We ran DFT-HSE06 on AgHg$_{2}$InTe$_{4}$ [I-42m] (temperature: 300) (remark: k-mesh untested) and found that its lattice contribution to the thermal conductivity at 300 K, maximum over all directions (Boltzmann transport, HSE06) is 1.35 W/(m K), its Tr(κ$_{L}$)/3 of the isotope-pure crystal at 300 K from the phonon Boltzmann equation with HSE06 is 1.32 W/(m K), its 300 K lattice thermal conductivity (LTC) along a from the Peierls–Boltzmann equation using HSE06 is 1.35 W/(m K), its κ$_{L}$ along b at 300 K (BTE, HSE06) is 1.35 W/(m K) and its lattice part of the thermal conductivity parallel to c at 300 K (Boltzmann transport theory, HSE06 hybrid DFT) is 1.24 W/(m K).